Simulation summary

Q: What does PBEsol give for Se2TlY (I4/mcm) (remark: doubtful)?
A: The ε∞ (isotropic average) is 11.07 and the long-wavelength index of refraction (isotropic average) is 3.327.

Task: estimate the PBEsol result for Cs3KCl4 (Pm-3m).
Answer: ε∞ (isotropic average) 2.465, long-wavelength index of refraction (isotropic average) 1.570 and Δn (ne − no) 0.000

Task: estimate the PBEsol result for half-Heusler GeNiZr (remark: doubtful).
Answer: ε∞ (isotropic average) 20.54 and long-wavelength index of refraction (isotropic average) 4.532

Q: What does PBEsol give for rutile O2Ti (-1% uniaxial deformation along [100])?
A: The ε∞ (isotropic average) is 7.966 and the long-wavelength index of refraction (isotropic average) is 2.822.
Measurements on unstrained O2Ti (rutile, P42/mnm) find an electronic permittivity of 7.33 (low temperature) and a refractive index of 2.584 (at 618 nm).

Task: estimate the LDA result for HI3Li4 (Pm-3m).
Answer: ε∞ (isotropic average) 4.447, long-wavelength index of refraction (isotropic average) 2.109 and Δn (ne − no) 0.000

Q: What does PBEsol give for pyrochlore La2O7Ti2 (Fd-3m)?
A: The ε∞ (isotropic average) is 6.196, the long-wavelength index of refraction (isotropic average) is 2.489 and the Δn (ne − no) is 0.000.

Q: What does PBEsol give for Al6NP5 (P31m)?
A: The ε∞ (isotropic average) is 8.447, the κl,avg (300 K) is 42.60 W/m·K, the in-plane (⊥ c) lattice thermal conductivity at room temperature is 43.48 W/m·K, the c-axis lattice thermal conductivity at room temperature is 40.86 W/m·K, the isotopically pure lattice thermal conductivity κ_pure at room temperature, averaged over x, y and z is 42.60 W/m·K and the long-wavelength index of refraction (isotropic average) is 2.906.

Task: estimate the PBE+D3(BJ) result for 2H-Se2W (+3.6% (0001) biaxial strain, out-of-plane dimension fixed) (remark: doubtful).
Answer: ε∞ (isotropic average) 13.27 and long-wavelength index of refraction (isotropic average) 3.643
In the lab, unstrained Se2W (P63/mmc) shows a refractive index of 4.5.

Task: estimate the PBEsol result for ordered Mg0.5Hg0.5S (P-4m2) (remark: doubtful).
Answer: ε∞ (isotropic average) 6.523 and long-wavelength index of refraction (isotropic average) 2.554

Q: What does PBEsol give for Ga2AlP2N (I-4m2) (remark: doubtful)?
A: The ε∞ (isotropic average) is 10.59, the κl,avg (300 K) is 22.79 W/m·K, the in-plane (⊥ c) lattice thermal conductivity at room temperature is 25.17 W/m·K, the isotopically pure lattice thermal conductivity κ_pure at room temperature, averaged over x, y and z is 23.24 W/m·K and the long-wavelength index of refraction (isotropic average) is 3.254.

Task: estimate the PBEsol result for Li4Mg3ZnAs4 (P-43m) (remark: doubtful).
Answer: ε∞ (isotropic average) 8.963 and long-wavelength index of refraction (isotropic average) 2.994

Task: estimate the PBE result for CdF8Pb3 (Pm-3m).
Answer: ε∞ (isotropic average) 3.245, long-wavelength index of refraction (isotropic average) 1.802 and Δn (ne − no) 0.000